Calculated properties

ScAlSi (space group Pnma) by r2SCAN => small-sphere absorption in water over the 400–700 nm range 12 μm²/μm³, small-sphere absorption in water over the 700–1350 nm range 4.8 μm²/μm³
Ba3Mg4Ag2 (space group C2/m) by r2SCAN => small-sphere absorption in water over the 400–700 nm range 35 μm²/μm³, small-sphere absorption in water over the 700–1350 nm range 6.0 μm²/μm³
Pd2Cu3Ag2 (space group C2/m) by r2SCAN => small-sphere absorption in water over the 400–700 nm range 23 μm²/μm³, small-sphere absorption in water over the 700–1350 nm range 5.0 μm²/μm³
La2MgRh3Si4 (space group P-4m2) by r2SCAN => small-sphere absorption in water over the 400–700 nm range 22 μm²/μm³, small-sphere absorption in water over the 700–1350 nm range 6.7 μm²/μm³
Nb5Si4 (space group P6_3/mcm) by r2SCAN => small-sphere absorption in water over the 400–700 nm range 15 μm²/μm³, small-sphere absorption in water over the 700–1350 nm range 4.5 μm²/μm³
Rh6PdPt (space group P4/mmm) by r2SCAN => small-sphere absorption in water over the 400–700 nm range 6.8 μm²/μm³, small-sphere absorption in water over the 700–1350 nm range 1.4 μm²/μm³
Ca2PtAu (space group Fm-3m) by r2SCAN => small-sphere absorption in water over the 400–700 nm range 25 μm²/μm³, small-sphere absorption in water over the 700–1350 nm range 8.1 μm²/μm³
CuAg4 (space group I4/mmm) by r2SCAN => small-sphere absorption in water over the 400–700 nm range 40 μm²/μm³, small-sphere absorption in water over the 700–1350 nm range 0.47 μm²/μm³